Crystal, Symmetry, Case, Theory, Remark, Formation energy [eV per atom], measured
BaSrZrO4, Pbcm, -, r2SCAN, -, -3.39, -
orthorhombic lithium nitridoferrate(III), Ibam, -, r2SCAN, -, -0.56, -
rhombohedral Sc₂Ni₆Be₁₁, R3̄m, -, r2SCAN, -, -0.30, -
cubic dipotassium monosulfide, Fm3̄m, -, r2SCAN, -, -1.26, formation enthalpy -367.8 kJ/mol (298 K)
hexagonal Sr₃IrN₃, P6₃/m, -, PBE, -, -0.51, -
Nb5W, P2/m, -, r2SCAN, -, -0.01, -
triclinic NaMn₃O₆, P1, -, PBE, -, -1.70, -
orthorhombic VNiP, Pnma, -, r2SCAN, -, -0.82, -
tetragonal Na₅CuO₂S, P4/mmm, -, r²SCAN+rVV10, -, -1.27, -
Ce2ZrS6, P-3m1, -, LDA, -, -1.76, -
TmAg2AsS4, P2, -, r2SCAN, -, -0.82, -
monoclinic KBi₂FeO₆, P2₁, -, r2SCAN, -, -1.35, -
monoclinic Ca₂Be₂SiN₄, P2₁, spin-restricted, PBE, -, -1.01, -
wurtzite-derived zinc silicon nitride, -, -, HSE06, -, -0.88, -
monoclinic LuHf₃N₅, Cm, -, r²SCAN+rVV10, -, -1.94, -
O3-LiVO₂, -, -, PBE, -, -2.24, -
hexagonal RbMg₂InCl₆, P6₃/mmc, -, HSE06+D3, -, -1.94, -
cubic ordered Mg₀.₇₅Zn₀.₂₅Te, P4̄3m, -, PET-OMAD-S (machine-learned potential), -, -0.71, -
monoclinic Rb₂Hf₂O₅, C2/m, -, r2SCAN, -, -3.02, -
triclinic Zn₄Hg₅S₃Te₆, P1, -, PBEsol, doubtful: it includes the strain energy of another functional's geometry, -0.26, -
orthorhombic lithium monouranate, Pbam, -, r2SCAN, -, -2.90, Li2UO4 (Pnma): formation enthalpy -1968.2 kJ/mol (298.15 K)
D03 NdMg₃, -, -, r2SCAN, -, -0.15, -
tetragonal Sr₂ZrSnO₆, P4/mcc, -, r2SCAN, -, -3.08, -
tetragonal Na₄OsO₅, I4/m, -, r2SCAN, -, -1.53, -